According to DFT-HSE06, PbTaF₇ (space group P2₁/m, monoclinic) has a theoretical energy gap of 7.01 eV.

According to r2SCANh, KMgAs (space group P4/nmm) has a theoretical energy gap of 2.23 eV.

At the DFT-PBEsol level, ZrWAlC (space group P-6m2, hexagonal) shows a theoretical energy gap of 0.00 eV.

According to AM05, zinc-blende BeSe (space group F-43m) (-1.5% biaxial strain in the (001) plane) has a theoretical energy gap of 2.38 eV. In experiments on unstrained BeSe (F-43m), the band gap is 4.2 eV.